Calculated properties

[r²SCAN+rVV10] Cs3ScSe6U2 (C2/m): unit cell volume (24 atoms) = 774.0 Å³
[r2SCAN] Pb3Y5 (P6_3/mcm): unit cell volume = 470.7 Å³, number of formula units Z = 2
[r2SCAN] Al2Au2Y (I4/mmm): unit cell volume = 196.6 Å³, number of atoms in the cell = 10
[r2SCAN] HfIn4Sc3 (I4/mmm): unit cell volume (16 atoms) = 351.4 Å³
[r²SCAN+rVV10] Na3TlPu2Se6 (C2/m): unit cell volume (24 atoms) = 640.1 Å³
[PBEsol] IrPtGe2 (Pmn21): unit cell volume = 125.6 Å³, number of formula units Z = 2
[r2SCAN] KAgGe2H6 (Pm): unit cell volume = 176.3 Å³, number of atoms in the cell = 10
[rev-vdW-DF2] Al2GaTe3 (C2/m): unit cell volume = 746.4 Å³, number of atoms in the cell = 24
[HSEsol] Be2CdSe4Zn (Pc): unit cell volume = 327.1 Å³, number of formula units Z = 2
[TPSS] HfIr (P4/mmm): unit cell volume (2 atoms) = 34.37 Å³, volume per atom = 17.18 Å³
[EAM (force field)] TaNi2 (I4/mmm) (remark: doubtful: it relaxed to a cell whose proportions differ from the given one's by over 8%): unit cell volume (6 atoms) = 76.39 Å³
[r2SCAN] BCNd (I4mm): unit cell volume = 103.7 Å³, number of formula units Z = 2, volume per atom = 17.28 Å³
[r2SCAN] Ag4Cu3 (R-3m): unit cell volume (hexagonal axes, 21 atoms) = 314.8 Å³, volume per atom = 14.99 Å³
[r2SCAN] NbGe2 (niobium digermanide) (I4/mmm): unit cell volume (6 atoms) = 97.62 Å³
[Stillinger-Weber (force field)] wurtzite zinc(II) sulfide: unit cell volume (Z = 2) = 79.01 Å³, volume per atom = 19.75 Å³
[PBE] Co2GeLaSi (I4mm): unit cell volume = 166.8 Å³, number of formula units Z = 2, volume per atom = 16.68 Å³